DFT results

[r2SCAN meta-GGA] Cr₂TaB₄ (space group Immm, No. 71): unit cell volume = 125.2 Å³, number of atoms in the cell = 14
[r2SCAN meta-GGA] AlCu₂Sr (space group R3m, No. 160): unit cell volume (hexagonal axes, 12 atoms) = 259.0 Å³, volume per atom = 21.58 Å³
[DFT (PBEsol)] Ga₃BN₂P₂ (space group Pm, No. 6): unit cell volume = 107.9 Å³, number of formula units Z = 1
[PBE+D3] CdHgSe₂ (space group P3m1, No. 156): unit cell volume = 114.1 Å³, number of formula units Z = 1